DFT results

r²SCAN predicts that At₂Br (C2) has an Eg (r2SCAN, no SOC) of 0.97 eV. r2SCAN+rVV10 gives F-43m GaN(100) on Pmc21 ScAlN2(010) [wurtzite (10-10)] a separation work of 3.05 J m-2, a shortest interatomic distance across the interface of 1.78 angstrom and an interfacial dipole of 2.01 eV. DD-RSH-CAM with spin-orbit coupling gives ordered Ge₀.₅Si₀.₅O₂ (I4̄) a theoretical DD-RSH-CAM direct–fundamental gap difference Eg,dir − Eg of 0.09 eV. r2SCAN+U gives SrV(PO₄)₂ (C2/m) a total magnetic moment per atom of 0.00 Bohr magnetons per atom. r2SCAN+rVV10 gives NbW₂MoS₈ (Pmm2) an ε″ (interband, 3 eV) of 14 and an ε″ (interband, 5 eV) of 12. r²SCAN gives Y₃AgSiS₇ (P6₃) a B0 of 72 GPa. HSE gives a neutral missing O atom (on the site with bonds of Zr 2.05, Zr 2.07, Zr 2.16 Å) in ZrO₂ (monoclinic, net charge 0) (remark: this method missed its lab check) an E_f (μ = 1/2 E(O₂), free molecule) of 6.34 eV. r2SCAN + SOC gives BaSrNi₃ (P3m1) a magnetic anisotropy constant K of 0.034 MJ/m³ and a MAE of 0.0091 meV per magnetic atom.